{"compound": "SrZrBr6", "space_group": "C2/m", "method": "r2SCAN+rVV10", "electron mass (at 3° from [101]) [m_e]": 1.2, "electron mass (along b) [m_e]": 1.9, "electron mass (at 5° from [10−1]) [m_e]": 6.9}
{"compound": "Cs2Rb2BeSb2", "space_group": "R-3m", "method": "r2SCAN+rVV10", "electron mass (in the ab plane) [m_e]": 0.30, "electron mass (along c) [m_e]": 0.32}
{"compound": "K3Pm3ThSe8", "space_group": "R-3m", "method": "r2SCAN+rVV10", "electron mass (in the ab plane) [m_e]": 0.63, "electron mass (along c) [m_e]": 0.91}